Simulation summary

Li2TlNbS4 (I-42m) was studied in r2SCAN shifted to the HSE06 gap, where its calculated absorption edge offset above E_g equals 0.00 eV, its threshold energy for direct absorption of 10 per micrometer equals 2.57 eV, its direct optical absorption coefficient α at λ = 589 nm equals 0.00 per μm and its ideal PCE at 0.5 μm absorber thickness (direct transitions only) equals 13.6 %.
Na4HgSb2 (R-3m) was studied in r2SCAN+rVV10 shifted to the HSE06 gap, where its calculated absorption edge offset above E_g equals 0.56 eV, its threshold energy for direct absorption of 10 per micrometer equals 2.33 eV, its direct optical absorption coefficient α at λ = 589 nm equals 3.5 per μm and its ideal PCE at 0.5 μm absorber thickness (direct transitions only) equals 18.4 %.
RaLuAgS3 (C2/m) was studied in r2SCAN shifted to the HSE06 gap, where its calculated absorption edge offset above E_g equals 0.62 eV, its threshold energy for direct absorption of 10 per micrometer equals 3.60 eV, its direct optical absorption coefficient α at λ = 589 nm equals 0.045 per μm and its ideal PCE at 0.5 μm absorber thickness (direct transitions only) equals 11.5 %.
Within r2SCAN+rVV10 shifted to the HSE06 gap, Ba6RhP2I3 (C2/m) is found to have a calculated absorption edge offset above E_g of 0.10 eV, a threshold energy for direct absorption of 10 per micrometer of 2.28 eV, a direct optical absorption coefficient α at λ = 589 nm of 4.0 per μm and an ideal PCE at 0.5 μm absorber thickness (direct transitions only) of 21.1 %.
Within r2SCAN+U shifted to the HSE06 gap, TiVO3 (P1) is found to have a calculated absorption edge offset above E_g of 0.06 eV, a threshold energy for direct absorption of 10 per micrometer of 1.54 eV, a direct optical absorption coefficient α at λ = 589 nm of 54 per μm and an ideal PCE at 0.5 μm absorber thickness (direct transitions only) of 30.6 %.
Within r2SCAN shifted to the HSE06 gap, LiSr3IrO6 (C2/c) is found to have a calculated absorption edge offset above E_g of 0.02 eV, a threshold energy for direct absorption of 10 per micrometer of 1.64 eV and an ideal PCE at 0.5 μm absorber thickness (direct transitions only) of 26.6 %.
Hg2IBr (I4mm) was studied in r2SCAN+rVV10 shifted to the HSE06 gap, where its calculated absorption edge offset above E_g equals 0.67 eV, its threshold energy for direct absorption of 10 per micrometer equals 3.04 eV, its direct optical absorption coefficient α at λ = 589 nm equals 0.00 per μm and its ideal PCE at 0.5 μm absorber thickness (direct transitions only) equals 3.1 %.
Within r2SCAN+rVV10 shifted to the HSE06 gap, Li3YAc2Se6 (C2/m) is found to have a calculated absorption edge offset above E_g of 0.36 eV, a threshold energy for direct absorption of 10 per micrometer of 3.27 eV, a direct optical absorption coefficient α at λ = 589 nm of 0.00 per μm and an ideal PCE at 0.5 μm absorber thickness (direct transitions only) of 7.5 %.
MgMnIn4S8 (R3m) was studied in r2SCAN shifted to the HSE06 gap, where its calculated absorption edge offset above E_g equals 1.34 eV, its threshold energy for direct absorption of 10 per micrometer equals 3.51 eV, its direct optical absorption coefficient α at λ = 589 nm equals 0.41 per μm and its ideal PCE at 0.5 μm absorber thickness (direct transitions only) equals 10.0 %.
La7RuBr12 (R-3) was studied in r2SCAN+rVV10 shifted to the HSE06 gap, where its calculated absorption edge offset above E_g equals 0.01 eV, its threshold energy for direct absorption of 10 per micrometer equals 0.52 eV, its direct optical absorption coefficient α at λ = 589 nm equals 11 per μm and its ideal PCE at 0.5 μm absorber thickness (direct transitions only) equals 11.7 %.
Within r2SCAN shifted to the HSE06 gap, Rb2Y2BiO6 (C2/m) is found to have a calculated absorption edge offset above E_g of 1.68 eV, a threshold energy for direct absorption of 10 per micrometer of 2.76 eV, a direct optical absorption coefficient α at λ = 589 nm of 0.00 per μm and an ideal PCE at 0.5 μm absorber thickness (direct transitions only) of 2.6 %.
Within r2SCAN+rVV10 shifted to the HSE06 gap, K8Sb2Se (Immm) is found to have a calculated absorption edge offset above E_g of 0.21 eV, a threshold energy for direct absorption of 10 per micrometer of 2.21 eV, a direct optical absorption coefficient α at λ = 589 nm of 7.7 per μm and an ideal PCE at 0.5 μm absorber thickness (direct transitions only) of 28.2 %.